Computed values

Calculations on the neutral Sr vacancy in SrRhGeSi2 (I4mm) (25-atom cell) with HSE12 yield a D(E) averaged from about 0.4 eV below to about 0.4 eV above E_F of 0.336 states/eV per atom. Calculations on Ti4IrSb2 (I4/mcm) with r²SCAN yield an unsigned on-site spin magnetic moment (Ti, w/ SOC) of 0.45 μB. Calculations on CeYCu2Si2 (P-3m1) with r²SCAN yield a calculated bandgap energy of 0.00 eV. Calculations on K8Ag8Bi7GaCl40 (P-1) (no spin) with HSEsol yield a calculated smallest direct band-gap energy E_g,dir of 3.64 eV and a crystal density of 3.58 g/cm^3. Calculations on Mg5RhAu2 (Pbam) with r²SCAN yield a real permittivity ε′ at 633 nm of -14 and an ε_2 at 633 nm of 16. With r²SCAN+rVV10 with HSE06 band edges, we obtain for a Cd antisite on the Sn site in BeCdSn2As4 (I-4) (site 2b at 0 0 0.5) (remark: further charges may be stable) a no. of unpaired electrons for defect charge -1 of 1 and a no. of unpaired electrons for defect charge -2 of 0.00. With HSE06, we obtain for the (011) surface of LaCuTeS (P21/c) (ending in Cu over Te, from the bulk band edges) a surface electron affinity (EA) of 3.66 eV. With r²SCAN, we obtain for Mo4CrGe3 (I4/mcm) a net magnetization of 0.00 Bohr magnetons per atom. With r²SCAN+rVV10, we obtain for BiAlSe2F4 (P3) a calculated bandgap energy of 0.40 eV. With r²SCAN with HSE06 band edges, we obtain for a substitutional Sb impurity at the Te site in In6TeO12 (R-3) (in the growth that favours it most) a formation energy (E_F = E_g/2) of 1.31 eV. Calculations on Ni8AlP2 (Immm) with r²SCAN yield an average volume per atom of 10.9 Å3/atom. With MACE-MPA-0 (machine-learned potential), we obtain for CoLi7 (I4/mmm) a bulk elastic modulus of 21 GPa. Calculations on CaLaGa3O7 (P21) with r²SCAN yield an E_hull of 0.0 meV/atom, a cohesive energy per atom of 5.54 eV/atom and a crystal density of 4.99 g/cm^3. With r²SCAN, we obtain for ScMnC2 (Amm2) a G of 101 GPa and a Young's modulus E of 249 GPa. Calculations on ordered ZrTe0.5Se1.5 (Cc) with r²SCAN+rVV10 yield a hole eff. mass (2° from c) of 0.17 m₀, a m*_h,b of 0.29 m₀ and a hole mass 2° off the bc-plane normal of 4.3 m₀. Calculations on Cs3TlO2 (Pmmn) with r²SCAN+rVV10 yield a ΔH_f of -1.19 eV/atom. With PBEsol, we obtain for CrHf2NbN4 (I-4m2) a D(E) averaged from about 0.2 eV below to about 0.2 eV above E_F of 0.418 states/eV per atom, a spin polarisation in the vicinity of the Fermi level of 22.27 % and a maximum site-projected spin moment of 2.643 μB. Calculations on YNi4P2 (P42/mnm) with r²SCAN yield an average QTAIM atomic volume of Y of 13.2 Å3, an average QTAIM atomic volume of Ni of 11.3 Å3 and an average QTAIM atomic volume of P of 15.4 Å3. With r²SCAN + spin-orbit coupling, we obtain for conduction electrons in Mg2PtSi (P63/mmc) (remark: The undoped crystal's own electrons and holes change the coefficient by 10 μV/K or more up to 10²¹ per cm³ at 300 K, up to 10²¹ at 600 K and up to 10²¹ at 900 K, and the second set's often at heavier doping and lower temperature too. Those values, of which some even have their sign reversed, hang on the overlap, and on giving electrons and holes the same relaxation time) a S (300 K, doping 1e+18 cm⁻³) of 1 uV/K, a S (300 K, doping 1e+19 cm⁻³) of 1 uV/K and a S (300 K, doping 1e+20 cm⁻³) of 1 uV/K. Calculations on Sr2RhZn3Ge4 (P-4m2) with r²SCAN yield an elastic tensor component C11 of 99.9 GPa, an elastic tensor component C12 of 46.2 GPa, an elastic tensor component C13 of 62.5 GPa, an elastic tensor component C33 of 110 GPa, an elastic tensor component C44 of 38.1 GPa and an elastic tensor component C66 of 26.8 GPa. Calculations on Ta2Cu (I4/mcm) with r²SCAN+rVV10 yield an average volume per atom of 15.7 Å3/atom. With r²SCAN, we obtain for CoIr2 (C2/m) an elastic tensor component C44 of 157 GPa, an elastic tensor component C55 of 145 GPa, an elastic tensor component C66 of 126 GPa, an elastic tensor component C15 of -24.1 GPa, an elastic tensor component C25 of -2.6 GPa and an elastic tensor component C35 of 5.6 GPa. Calculations on Ba2SrPd2 (P4/mbm) with r²SCAN yield a bulk elastic modulus of 30 GPa. With r²SCAN, we obtain for La3Mg4Ga4 (Immm) a 400–700 nm absorption cross section per volume of a sphere in water in the small-particle limit of 14 μm²/μm³ and a 700–1350 nm absorption cross section per volume of a sphere in water in the small-particle limit of 3.9 μm²/μm³. With r²SCAN with HSE06 band edges, we obtain for a substitutional Al impurity at the Be site in BeZnSi2P4 (I-4) (in the growth that favours it most) an E_f(q = +1, E_F = E_VBM) of -1.02 eV and an E_f(q = 0, E_F = E_VBM) of 0.90 eV. Calculations on Zn3WN4 (I-42m) with r²SCAN yield a NLO coefficient d_powder of 18.9 pm/V, a maximum second-order NLO coefficient d for co-polarized fundamental and SH waves of 25.8 pm/V and a Miller's delta of 0.116 pm/V. Calculations on Nb2GaC (niobium gallium carbide) (R3m) with r²SCAN yield a superconducting gap parameter Δ of 0.085 meV, a superconducting London penetration depth of 50 nm, a superconducting coherence length of 910 nm, an electronic heat capacity coefficient renormalised by electron-phonon coupling of 5.9 mJ/(K² mol of formula units), a spin-summed Fermi-level DOS of 0.45 per eV per atom and an unscreened plasma energy ħω_pl of 4.7 eV. Calculations on MgCdY6In4 (P4/mmm) with MACE-MPA-0 (machine-learned potential) yield an arithmetic mean of the Voigt and Reuss shear moduli of 24.03 GPa, a Young's modulus (Voigt–Reuss–Hill average) of 63.03 GPa, an elastic stiffness constant C11 of 70.17 GPa, an elastic stiffness constant C12 of 48.33 GPa, an elastic stiffness constant C13 of 48.50 GPa and an elastic stiffness constant C33 of 70.92 GPa. Calculations on Cs2MgZn2S4 (C2/m) with r²SCAN+rVV10 yield a minimum zinc–sulfur bond distance d_min of 2.28 Å, a minimum magnesium–sulfur bond distance d_min of 2.61 Å and a minimum cesium–sulfur bond distance d_min of 3.50 Å. Calculations on Al on Zn's site in RbZn4(BO3)3 (P2/c) (site 4g at 0.21 0.33 0.56, in the growth that favours it most) with r²SCAN with HSE06 band edges yield an E_f(q = +1, E_F = E_VBM) of -2.54 eV. Calculations on the In vacancy in CuAu-ordered In0.5Ga0.5P (P-4m2) with r²SCAN with HSE06 band edges yield a PL band width W(300 K) for electron capture by the -1 state of 0.25 eV. With PET-OMat-S (machine-learned potential), we obtain for VMnIrNi (Pmmm) a lowest q = 0 optical phonon frequency ν_opt (minus sign if imaginary) of 141.7 cm^-1.